Q: What does HISS give for Sc2MnNiO6 (P2_1/c, #14) (remark: not the ground state)?
A: The magnetic moment is 5.0 μB per formula unit.